Calculations on Rh5Sc3Si2 in P4/mbm with r2SCAN yield an interband ε2 (3 eV) of 14 and an interband ε2 (5 eV) of 10.